| crystal | symmetry | theory | V_zz at the N nucleus [×10²¹ V/m²] | EFG asymmetry parameter η at the N site | magnitude of the N quadrupole coupling constant [MHz] | highest-frequency N NQR line [MHz] |
|---|---|---|---|---|---|---|
| (NH4)2V3O8 | P4bm | r²SCAN+U+rVV10 | -0.55 | 0.22 | 0.272 | 0.219 |